Simulation summary

Compound  Space group  Method  Remark  Result
ZrCrB4 (zirconium chromium boride)  Pbam  r²SCAN  -  total spin moment 0.00 μB per formula unit
Ti2Si2O7  C2/m  MVS  other calculations of this phase find no net moment  net moment 2.00 μB per formula unit
ThTe2Br2  C2/m  r²SCAN+D4  -  net moment 0.00 μB per formula unit
Rb2NiO2  I4/mmm  r²SCAN+U  -  net magnetic moment 0.00 μB per formula unit
CuGeTeO6  C2/c  r²SCAN+U  -  total magnetic moment 0.00 μB per formula unit
NaSc2B3 (sodium scandium boride)  P-3m1  r²SCAN+rVV10  -  net magnetic moment 0.00 μB per formula unit
Sn2WO5  P21/c  r²SCAN+rVV10  -  net moment per formula unit 0.00 μB
AgBr (silver(I) bromide)  P42/mmc  HSE06  -  net moment 0.00 μB/formula unit
V2Mo2SSe7  P3m1  rev-vdW-DF2  another spin order may be lower  magnetic moment 1.74 μB per formula unit
Nb2CoPd intermetallic  P4/mmm  r²SCAN  -  total magnetic moment per formula unit 0.00 μB
Li2NiN  P6/mmm  PBE  -  magnetic moment 0.00 μB/formula unit
PdNi2RhO6 (palladium nickel rhodium oxide)  R3  HSE06  doubtful; another spin order may be lower  net magnetic moment 3.0 μB per formula unit
NiScSe (nickel scandium selenide)  P-1  r²SCAN+rVV10  the magnetic order is undecided  magnetic moment 0.25 μB per formula unit
LiBi4S7 (lithium bismuth sulfide)  P-3m1  r²SCAN+rVV10  -  net moment 0.00 μB/formula unit
Cs3BiF6 (cesium bismuth fluoride)  Fm-3m  PBE  -  total spin moment 0.00 μB per formula unit
CrZn6Ga6  C2/m  LDA  another spin order may be lower  net moment 2.55 μB per formula unit